## CuHg2AlS4 (I-4)
DFT-r2SCAN results
cell volume V: 349.0 Å³
number of atoms in the cell: 16

## rock-salt indium(III) nitride
PET-OMat-S (machine-learned potential) results
cell volume V: 104.8 Å³
number of atoms in the cell: 8

## Ti$_2$Ir$_3$Sn$_2$ (#160)
PET-OMat-S (machine-learned potential) results
cell volume V (hexagonal axes, 21 atoms): 370.3 Å³

## Cd4HgSe5 (R3m)
DFT-PBEsol results
cell volume V (hexagonal axes, 30 atoms): 851.8 Å³

## Ru$_7$Nb$_9$O$_{32}$ (#42)
DFT-r2SCAN results
cell volume V (Z = 4): 2162 Å³

## Sc$_2$SbTe (#160)
PET-OMat-S (machine-learned potential) results
cell volume V (hexagonal axes, 12 atoms): 311.1 Å³
volume per atom: 25.92 Å³

## CdSnBi$_2$ (#122)
MS-B86bl results
cell volume V: 615.6 Å³
number of formula units Z: 4

## Cs$_2$GeF$_2$Br$_4$ (#139)
DFT-PBEsol results
cell volume V: 566.5 Å³
number of formula units Z: 2

## Pd9NiSn2 (P4/mmm)
PET-OMat-S (machine-learned potential) results
cell volume V (Z = 1): 189.0 Å³

## Ti4As5 (I4/m)
DFT-r2SCAN results
cell volume V: 335.0 Å³
number of formula units Z: 2
volume per atom: 18.61 Å³

## LaScSb (#139)
r2SCAN+rVV10 results
cell volume V: 343.7 Å³
number of formula units Z: 4
volume per atom: 28.64 Å³

## Ba$_2$Pd$_4$GaSn (#164)
DFT-r2SCAN results
cell volume V (8 atoms): 199.7 Å³

## TiFeB$_4$ (#191)
DFT-r2SCAN results
cell volume V (6 atoms): 47.94 Å³
volume per atom: 7.990 Å³

## Si3GeN4 (Pm)
PET-OMat-S (machine-learned potential) results
cell volume V: 106.0 Å³
number of atoms in the cell: 8

## HfPt$_9$In$_2$ (#123)
DFT-r2SCAN results
cell volume V (Z = 1): 193.7 Å³

## Sr$_2$SeO (#123)
PET-OMAD-S (machine-learned potential) results
cell volume V: 96.86 Å³
number of atoms in the cell: 4